Calculated properties

According to HSE06, Rh2ZnCoBi8 in I4/mmm has a theoretical bandgap of 0.00 eV.
According to PBEsol, VCrNi₈ in No. 83 (+1.2% biaxial strain in the (001) plane) has a cell volume per atom of 10.6 Å3/atom.
According to r2SCAN, a neutral Cr vacancy in Cr3AsN in I4/mcm (site 8h at 0.17 0.67 0, Cr-rich) has a defect formation energy (no ionic relaxation) of 0.83 eV and a total magnetic moment change ΔM of 0.2 μ_B.
At the r2SCAN+rVV10 level, RhSiSe in No. 14 (no spin) shows a heat of formation of -0.67 eV atom⁻¹.
At the PBEsol level, In2PbFeCl6 in R-3 (remark: doubtful) shows a D(E) averaged from about 0.2 eV below to about 0.2 eV above EF of 0.763 states/eV per atom.
At the HSE06 level, LaBiS₃ in No. 11 shows a high-frequency dielectric constant of 8.55, a n of 2.92, an optical anisotropy Δn of 0.228, an optical reflectivity at photon energies below Eg of 0.240 and an electronic polarizability of 22.2 Å³ per formula unit.
At the r2SCAN+SOC level, holes in AgOCN in P21/m shows a Seebeck coefficient α for a doping density of 1e+18/cm³ at 600 K of 738 μV K⁻¹, a Seebeck coefficient α for a doping density of 1e+19/cm³ at 600 K of 540 μV K⁻¹, a Seebeck coefficient α for a doping density of 1e+20/cm³ at 600 K of 343 μV K⁻¹ and a Seebeck coefficient α for a doping density of 1e+21/cm³ at 600 K of 155 μV K⁻¹.
At the r2SCAN+rVV10 level, Li₂MoTe₄ in No. 121 (at 2 GPa) shows a volume change of -10.15 %.
At the r2SCAN+rVV10 shifted to the HSE06 gap level, NbBr₃Cl in No. 12 shows a theoretical absorption threshold measured from the band-gap energy of 0.59 eV, a direct optical absorption onset E_onset at 10 μm⁻¹ of 2.68 eV, an optical absorption coefficient for vertical transitions at a wavelength of 589 nm of 0.39 per μm and an ideal PCE at 0.5 μm absorber thickness (direct transitions only) of 15.2 %.
At the r2SCAN level, HgGa₂S₂Se₂ in No. 5 (at 3 GPa) shows a min. optical phonon freq. at Γ (imag. as negative) of 48.22 cm^-1, a mean electronic dielectric constant ε∞ of 6.952 and a n∞ (orientational average) of 2.637.
According to r2SCAN+rVV10 with HSE06 band edges, O on the As site in ordered InAs₀.₈₇₅P₀.₁₂₅ in No. 216 (site 4a at 0 0 0, in the growth that favours it most) (remark: further charges may be stable) has a formation energy (EF = Eg/2) of 1.41 eV.
According to r2SCAN+rVV10, Rb₈Sb₂Se in No. 71 has a number of electrons in occupied 4p states per Rb atom of 6.0, an occupied Rb 4p band center relative to the valence band maximum of -12.38 eV, a number of electrons in occupied 5s states per Sb atom of 1.8, an occupied Sb 5s band center relative to the valence band maximum of -7.22 eV, a number of electrons in occupied 5p states per Sb atom of 4.8 and an occupied Sb 5p band center relative to the valence band maximum of -0.37 eV.
At the r2SCAN+U shifted to the HSE06 gap level, LiNiPtO₄ in No. 74 shows a n∞ of 2.50, a high-frequency dielectric constant of 6.27, a refractive index at a wavelength of 589 nm of 3.34, a long-wavelength Δn of 0.236, a 589 nm birefringence of 0.837 and a direct optical absorption onset E_onset at 1 μm⁻¹ of 2.06 eV.
At the r2SCAN level, Sc₂Rh₄GeSi in No. 38 shows a CIELAB lightness of 74, a CIELAB a* of 1, a CIELAB b* of 5 and a CIE 1976 a,b chroma of 5.
At the r2SCAN+U shifted to the HSE06 gap level, Rb₃Cr(OH)₆ in No. 167 shows a n⊥c (λ = 589 nm) of 1.61 and a refractive index along the c axis at 589 nm of 1.65.
According to HSE06, C10H10N6 in P-1 has a theoretical bandgap of 5.51 eV.
At the r2SCAN with the gap of G₀W₀@r2SCAN, with independent particles level, BiScCl₆ in No. 146 (gap: G0W0, wavelength: 193, period: 100, width: 30, height: 150) shows a film RI at 193 nm of 2.56 and a thin-film extinction coefficient (k) at λ = 193 nm of 0.54.
According to r2SCAN, Pd₂Pt₅Bi in No. 55 has a CIELAB lightness of 84, a CIELAB a* of 0.00, a CIELAB b* of 3 and a CIE 1976 a,b chroma of 4.
At the a dielectric-dependent hybrid+SOC level, the CaZr₀.₅Ge₀.₅O₃/AgNbO₃ heterojunction (substrate: CaZr₀.₅Ge₀.₅O₃(001)) shows a VBO (CaZr₀.₅Ge₀.₅O₃ − AgNbO₃) of -1.60 eV, a theoretical band gap Eg of CaZr₀.₅Ge₀.₅O₃ of 6.66 eV and a theoretical band gap Eg of AgNbO₃ of 2.06 eV.
According to PBEsol+DMFT, Cs2CrBr6 in Fm-3m has a largest persistent d-electron local moment in the paramagnet of 3.152 μ_B and a largest instantaneous d-shell magnetic moment of 3.387 μ_B.
At the r2SCAN+rVV10 level, a (201) slab of Sn₃BiAs₄ in No. 65 (outermost layer Sn₃BiAs₄, subsurface Sn₃BiAs₄) shows a surface energy of 0.50 J/m².
At the r2SCAN level, Ni₈Zn₂Sn in No. 12 shows an elastic tensor component C11 of 296 GPa, an elastic tensor component C12 of 154 GPa, an elastic tensor component C13 of 104 GPa, an elastic tensor component C22 of 242 GPa, an elastic tensor component C23 of 153 GPa and an elastic tensor component C33 of 295 GPa.
According to r2SCAN, the 121Sb Mössbauer effect in Sr₂Rh₃IrSb₄ in No. 115 has an average isomer shift relative to InSb of 1.60 mm/s.
According to r2SCAN+rVV10, P63/mmc InSe(0001) on C2/c SrAl4O7(110), fit 2 has an interface separation energy of 0.401 J/m², a minimum atom–atom distance between film and substrate of 2.60 Å and an interfacial dipole of -0.298 eV.
According to r2SCAN+rVV10, Cs₂SbBr₆ in No. 225 has a density of 4.60 g/cc, an energy relative to competing phases of -32 meV/atom, a cohesive energy of the solid of 2.80 eV atom⁻¹ and a total DOS at the Fermi energy of 0.38 per eV per atom.
According to r2SCAN+rVV10, PbZrO4 in I41/a has a cell volume per atom of 12.1 Å3/atom.
At the r2SCAN level, P on the S site (site 2 of 6) in Pb₃Cd₅S₆Te₂ in No. 8 (1 in 12) shows a ΔE_sub of 2.19 eV.
At the r2SCAN+U level, SrCa₇Mn₅Ti₃O₂₄ in No. 8 shows a me* along c of 0.31 m₀, a b-axis electron effective mass of 1.8 m₀ and an electron effective mass along a of 1.8 m₀.
At the r2SCAN+rVV10 level, C₁₁H₁₄ClNO in No. 2 shows a hole effective mass at 12° from the b axis of 2.9 m₀, an effective mass of holes at 12° to the c-axis of 6.7 m₀ and a hole eff. mass (2° from bc-plane normal) of 40 m₀.
According to r2SCAN, ordered CaIn₀.₅Al₀.₅ in No. 225 has a D(EF) of 0.44 per eV per atom.
According to r2SCAN+SOC, BaYBO4 in P21/m has a r2SCAN band gap with spin-orbit coupling of 5.16 eV.
At the r2SCAN+rVV10 level, C₁₅H₁₅N₃O₅S in No. 2 shows an average electron effective mass of 23.00 m₀.